Calculated properties

| Formula | Space group | Functional | Remark | Result |
|---|---|---|---|---|
| LiCu3O2 | Ibam | r2SCAN | - | unit cell volume 262.6 Å³; number of atoms in the cell 24 |
| CaHg4S3Te2 | R3m | PET-MAD-S 1.6 (machine-learned potential) | - | unit cell volume (hexagonal axes) 928.0 Å³; number of atoms in the cell 30; volume per atom 30.93 Å³ |
| LaMn2Ni3 | P6/mmm | PBEsol | - | unit cell volume 87.97 Å³; number of atoms in the cell 6 |
| Cd2Zn4S2TeSe3 | C2 | SevenNet-l3i5+D3(BJ) (machine-learned potential) | - | unit cell volume (24 atoms) 585.2 Å³ |
| Y7Ni2TeSe | Imm2 | HISS | - | unit cell volume (Z = 2) 566.8 Å³ |
| FeGa2S5 | Pnnm | r²SCAN+rVV10 | - | unit cell volume 684.2 Å³; number of formula units Z 4 |
| WTiIr2O8 | Cmm2 | PET-OMat-S (machine-learned potential) | - | unit cell volume 270.3 Å³; number of formula units Z 2 |
| Sn | P6_3/mmc | PBE | - | unit cell volume (8 atoms) 291.6 Å³ |
| TiCrC2 | P63/mmc | r2SCAN | - | unit cell volume (Z = 2) 72.80 Å³ |
| zinc-blende GaP | F-43m | LDA | - | unit cell volume (8 atoms) 157.7 Å³; volume per atom 19.71 Å³ |
| WNi3 | P6_3/mmc | AM05 | - | unit cell volume (Z = 2) 91.79 Å³ |
| CsMgAgS2 | Cmme | HISS+SOC | - | unit cell volume 558.6 Å³; number of atoms in the cell 20 |
| Na2Sn2S3 | Cm | r2SCAN | - | unit cell volume (Z = 4) 729.7 Å³ |
| CaNb3O8 | Cm | r2SCAN | - | unit cell volume (Z = 2) 345.4 Å³ |
| KAlF4 | P4/mbm | r2SCAN | - | unit cell volume 155.8 Å³; number of formula units Z 2 |
| RuIr3 | I4/mmm | vdW-DF3-opt2 | - | unit cell volume (Z = 2) 112.8 Å³ |
| φ-AgIn2 | I4/mcm | MACE-MPA-0 (machine-learned potential) | - | unit cell volume 279.5 Å³; number of formula units Z 4; volume per atom 23.29 Å³ |
| AuPd4 | R-3m | EAM (force field) | - | unit cell volume (hexagonal axes, 15 atoms) 227.7 Å³ |
| CaNi6Ge4 | P-6m2 | r2SCAN | - | unit cell volume 148.4 Å³; number of formula units Z 1 |
| MnNi4P | Pmn21 | r2SCAN | - | unit cell volume 134.8 Å³; number of formula units Z 2; volume per atom 11.23 Å³ |
| Sr3Bi4O13 | R3m | vdW-DF-cx | - | unit cell volume (hexagonal axes) 997.2 Å³; number of atoms in the cell 60 |
| Sr3Sc4O9 | R-3m | TM | - | unit cell volume (hexagonal axes, Z = 3) 668.8 Å³; volume per atom 13.93 Å³ |
| Ba3Mg8Zn | R3m | r2SCAN | - | unit cell volume (hexagonal axes) 1128 Å³; number of atoms in the cell 36 |
| AgCuO4 | Imma | PBEsol | - | unit cell volume 305.4 Å³; number of atoms in the cell 24 |
| HfTi5N6 | C2/m | PET-MAD-S 1.6 (machine-learned potential) | - | unit cell volume (24 atoms) 238.4 Å³; volume per atom 9.933 Å³ |
| GaAs | - | PET-OMat-S+D3(BJ) (machine-learned potential) | - | unit cell volume (Z = 4) 183.7 Å³; volume per atom 22.97 Å³ |
| CaTa4O11 | P6322 | HSE06 | - | unit cell volume (Z = 2) 410.2 Å³ |
| chalcopyrite ZnGeAs2 | - | r2SCAN | - | unit cell volume (16 atoms) 360.8 Å³; volume per atom 22.55 Å³ |
| RbAuSe3 | C2/c | r2SCAN | - | unit cell volume (Z = 4) 625.2 Å³; volume per atom 31.26 Å³ |
| Zr2GeC | R-3m | PET-MAD-S 1.6 (machine-learned potential) | - | unit cell volume (hexagonal axes, 12 atoms) 198.6 Å³ |
| MnIn | P6/mmm | LDA | doubtful | unit cell volume (Z = 3) 99.91 Å³ |
| NaFeNbS3 | P2_1/m | r2SCAN | - | unit cell volume 223.2 Å³; number of atoms in the cell 12 |